Formula, Space group, Theory, Volume of the conventional unit cell (6 atoms) [Å³], Volume per atom [Å³]
KAu5, P6/mmm, SCAN, 127.0, 21.17